Calculations on In4Al3P4Bi3 in R3m, rhombohedral with PET-MAD-S 1.6 (machine-learned potential) yield a cell volume V (hexagonal axes, Z = 3) of 1185 Å³.
Calculations on Mn4As2Te in R-3m, rhombohedral with HSE06 hybrid DFT yield a cell volume V (hexagonal axes, 21 atoms) of 444.4 Å³.
With OFR2, we obtain for D1a Ni4W a cell volume V (10 atoms) of 112.8 Å³.
With r2SCAN meta-GGA, we obtain for SnMg2GeAs3P in P1, triclinic a cell volume V of 203.6 Å³ and a number of formula units Z of 1.
With vdW-DF3-opt2, we obtain for C15 LuFe2 in Fd-3m a cell volume V (24 atoms) of 350.6 Å³.
Calculations on NiCoPd2 in P3m1, trigonal with EAM (force field) yield a cell volume V (4 atoms) of 52.66 Å³.
Calculations on Al5Mo in P-62m, hexagonal with r2SCAN+rVV10 yield a cell volume V of 91.13 Å³, a number of atoms in the cell of 6 and a volume per atom of 15.19 Å³.
With r2SCAN meta-GGA, we obtain for Sn2HfSiO8 in Immm, orthorhombic a cell volume V (24 atoms) of 266.9 Å³.
Calculations on MgLaAu2Zn2 in P-3m1 with DFT (PBEsol) yield a cell volume V (Z = 1) of 119.4 Å³.
Calculations on Cu3TeO3F3 in R3, rhombohedral with r2SCAN meta-GGA yield a cell volume V (hexagonal axes, 30 atoms) of 368.8 Å³.
With DFT-LDA, we obtain for CaSr2F6 in P-3m1, trigonal a cell volume V (9 atoms) of 129.1 Å³.
With r2SCAN+rVV10, we obtain for TaBO4 in I41/amd, tetragonal a cell volume V (Z = 4) of 211.0 Å³ and a volume per atom of 8.790 Å³.
Calculations on AlZnAu2Sr in I-4m2, tetragonal with r2SCAN meta-GGA yield a cell volume V of 214.5 Å³ and a number of formula units Z of 2.
Calculations on Au4Cd4Ba3 in Immm, orthorhombic with r2SCAN meta-GGA yield a cell volume V of 600.7 Å³ and a number of atoms in the cell of 22.
With r2SCAN meta-GGA, we obtain for stannite Cu2ZnGeSe4 in I-42m a cell volume V of 348.3 Å³, a number of formula units Z of 2 and a volume per atom of 21.77 Å³.
With r2SCAN+D4, we obtain for Li4NH in I41/a, tetragonal a cell volume V (Z = 4) of 227.0 Å³ and a volume per atom of 9.458 Å³.
With r2SCAN meta-GGA, we obtain for Mn2V3C4 in P-3m1, trigonal a cell volume V (9 atoms) of 84.69 Å³ and a volume per atom of 9.410 Å³.
Calculations on Sn2TiMg5 in C222, orthorhombic with r2SCAN meta-GGA yield a cell volume V (Z = 2) of 339.4 Å³.
Calculations on CuAg5 in Pmmm, orthorhombic with SG4 yield a cell volume V (6 atoms) of 95.01 Å³.
Calculations on Sn2ScKO6 in P4/mmm, tetragonal with r2SCAN meta-GGA yield a cell volume V (10 atoms) of 127.2 Å³.
Calculations on Ag3HF2 in P-3m1, trigonal with DFT-LDA yield a cell volume V of 70.83 Å³, a number of atoms in the cell of 6 and a volume per atom of 11.80 Å³.
With DFT (PBEsol), we obtain for PbRhZrLi in F-43m, cubic a cell volume V of 272.6 Å³ and a number of atoms in the cell of 16.
Calculations on AgW2 in Fmmm, orthorhombic with WC yield a cell volume V of 194.3 Å³ and a number of formula units Z of 4.
With DFT (PBEsol), we obtain for NbSiC2 in R3m, rhombohedral a cell volume V (hexagonal axes) of 145.7 Å³ and a number of formula units Z of 3.